Computed values

AgAu<sub>2</sub>Mg (I4/mmm, No. 139)
functional: r²SCAN
C11: 138 GPa
C12: 84.5 GPa
C13: 107 GPa
C33: 138 GPa
C44: 52.6 GPa
C66: 23.8 GPa